Calculations on ordered AuIn$_{0.5}$Ga$_{0.5}$S$_2$ (I$\bar{4}$, tetragonal) with r²SCAN yield a net moment of 0.00 μB/atom.
Calculations on Co4 Ir1 Ni3 (P3m1, trigonal) with r²SCAN yield a net moment of 1.28 μB/atom.
With r²SCAN, we obtain for C1 O1 Ti4 (I$\bar{4}$m2, tetragonal) a net moment of 0.00 μB/atom.
Calculations on Fe2 Se6 Sr1 (P$\bar{3}$1m, trigonal) with LDA (remark: doubtful: the cell's symmetry or starting geometry may have kept it from a lower structure) yield a net moment of 0.11 μB/atom.